First-principles data

AgRuTe4 in P2/m was studied in r2SCAN, where its unit-cell volume (6 atoms) equals 163.6 Å³ and its volume per atom equals 27.26 Å³.

Within r2SCAN+U+rVV10, CsAgNiCl6 in P312 is found to have a cell volume V of 269.8 Å³, a number of atoms in the cell of 9 and a volume per atom of 29.98 Å³.

CsKPb2O3 in C2 was studied in PBEsol, where its unit cell volume (28 atoms) equals 675.7 Å³ and its volume per atom equals 24.13 Å³.

MnS2 in Pa-3 was studied in PBEsol, where its unit cell volume (Z = 4) equals 160.6 Å³.

CaO2 in C2/c was studied in AM05, where its cell volume V (Z = 4) equals 152.3 Å³.

Within PBE, vacancy-ordered double perovskite Cs2SnCl6 in Fm-3m is found to have a unit cell volume of 1244 Å³, a number of formula units Z of 4 and a volume per atom of 34.56 Å³.

Within HSE06, AuAlS2 in R-3m is found to have a unit-cell volume (hexagonal axes, 12 atoms) of 233.4 Å³.

TiTa3C in Amm2 was studied in r2SCAN, where its volume of the conventional unit cell (Z = 2) equals 156.6 Å³.

Pt4S3Se3Te2 in P3m1 was studied in rVV10, where its unit-cell volume equals 273.5 Å³ and its number of formula units Z equals 1.

Within r2SCAN, La2PdO4 in Cmce is found to have a cell volume V (28 atoms) of 422.5 Å³.

Er6MnBi2 in P-62m was studied in r2SCAN+rVV10, where its cell volume equals 245.5 Å³ and its number of atoms in the cell equals 9.

Within r2SCAN, MgCd2ZnO4 in P3m1 is found to have a conventional cell volume of 111.8 Å³ and a number of formula units Z of 1.

TlCa2IrO6 in C2/m was studied in r2SCAN, where its cell volume V equals 251.8 Å³ and its number of atoms in the cell equals 20.

Within HSE06, Mg5Pt3 in Cmmm (remark: doubtful: it relaxed to a cell whose proportions differ from the given one's by over 8%) is found to have a volume of the unit cell (Z = 2) of 265.4 Å³.

Within PBEsol, URh2Ge2 in I4/mmm is found to have a volume of the unit cell of 168.2 Å³ and a number of formula units Z of 2.

Within r2SCAN, Li2SrSn2Te4 in R-3m is found to have a unit cell volume (hexagonal axes) of 835.1 Å³, a number of formula units Z of 3 and a volume per atom of 30.93 Å³.

Rb3CrTe4 in I-43m was studied in N12, where its unit cell volume (Z = 2) equals 662.1 Å³ and its volume per atom equals 41.38 Å³.

Within SevenNet-l3i5 (machine-learned potential), NaScZr2O6 in Pmm2 is found to have a volume of the unit cell of 144.9 Å³, a number of formula units Z of 1 and a volume per atom of 14.49 Å³.

Within PBE, LiBaAs in P-6m2 is found to have a unit-cell volume (3 atoms) of 82.03 Å³.

Within CHGNet 0.3.0 (machine-learned potential), CaCoF4 in I4_1/a is found to have a unit cell volume (Z = 4) of 319.6 Å³ and a volume per atom of 13.32 Å³.

Ba2CdSeO6 in Fm-3m was studied in BEEF-vdW, where its conventional cell volume (40 atoms) equals 573.9 Å³.

Within r2SCAN+rVV10, PaI4 in C2/c is found to have a volume of the conventional unit cell (20 atoms) of 900.4 Å³ and a volume per atom of 45.02 Å³.

La2SiO4Se in Pbcm was studied in r2SCAN, where its unit cell volume equals 519.7 Å³ and its number of atoms in the cell equals 32.

Within SevenNet-0 (machine-learned potential), TiSi2O6 in C2 is found to have a unit cell volume of 285.4 Å³ and a number of atoms in the cell of 18.

Fe3Co3Ga2C in P4mm was studied in PBE, where its unit cell volume equals 101.5 Å³ and its number of atoms in the cell equals 9.

Within PBEsol, CuAu-I GaAlAs2 is found to have a unit-cell volume of 92.00 Å³ and a number of formula units Z of 1.

Ba4MgSi2N6 in Fddd was studied in r2SCAN, where its unit cell volume (104 atoms) equals 1830 Å³ and its volume per atom equals 17.60 Å³.

Within PET-OMAD-S (machine-learned potential), NiAgO2 in P2/m is found to have a unit cell volume (8 atoms) of 90.37 Å³ and a volume per atom of 11.30 Å³.

KClF2 in P63/mmc was studied in GAM, where its unit-cell volume equals 187.4 Å³, its number of atoms in the cell equals 8 and its volume per atom equals 23.42 Å³.

Within r2SCAN, La2SnO2S3 in Pnma is found to have a volume of the unit cell (32 atoms) of 664.6 Å³.

Within SevenNet-l3i5 (machine-learned potential), Sc8AsP5S2 in Immm is found to have a unit cell volume (Z = 2) of 601.6 Å³.

RbLiBrCl in Cmcm was studied in r2SCAN+rVV10, where its cell volume V equals 448.5 Å³ and its number of formula units Z equals 4.